Ag2PdP2O7 (C2/c, No. 15), hole transport by r2SCAN+SOC (remark: The undoped crystal's own electrons and holes change the coefficient by 10 μV/K or more up to 10¹⁸ per cm³ at 900 K, and the second set's often at heavier doping and lower temperature too. Those values hang on the gap, and on giving electrons and holes the same relaxation time. r2SCAN usually makes a gap too narrow. HSE06 gives these bands a gap of 3.13 eV) → (S²σ/τ)_max at T = 300 K 8.1 ×10¹⁰ W/(m K² s), (S²σ/τ)_max at T = 600 K 11 ×10¹⁰ W/(m K² s), (S²σ/τ)_max at T = 900 K 11 ×10¹⁰ W/(m K² s)
Sr2SnS3 (Immm, No. 71), CB electrons by r2SCAN+SOC → (S²σ/τ)_max at T = 300 K 29 ×10¹⁰ W/(m K² s), (S²σ/τ)_max at T = 600 K 75 ×10¹⁰ W/(m K² s), (S²σ/τ)_max at T = 900 K 110 ×10¹⁰ W/(m K² s)